We ran r2SCAN+D3(BJ) on Bi₃SbS₂Te₄ (space group R3m) and found that its reciprocal of the direction-averaged inverse hole effective mass is 2.045 m_0.

We ran TPSS on Sc2TiNbO7 (space group Cm) (remark: doubtful: a missing or small moment may come from starting with too little spin, or none) and found that its density of states within about 0.4 eV of the Fermi energy is 0.337 states/eV per atom.

We ran r2SCAN+rVV10 on cubic BAs(110) with a rhombohedral GaBO₃(10-14) overlayer and found that its W_sep is 1.83 J/m2, its shortest interatomic distance across the interface is 1.43 Å and its interfacial dipole energy is -0.22 eV.

We ran HSE06 with spin–orbit coupling on free carriers (electrons) in Mg₃AsN (space group P4/mbm) and found that its thermoelectric power at 300 K and a carrier density of 1e+18 cm⁻³ is -462 uV/K, its thermoelectric power at 300 K and a carrier density of 1e+19 cm⁻³ is -272 uV/K, its thermoelectric power at 300 K and a carrier density of 1e+20 cm⁻³ is -118 uV/K and its thermoelectric power at 300 K and a carrier density of 1e+21 cm⁻³ is -34 uV/K.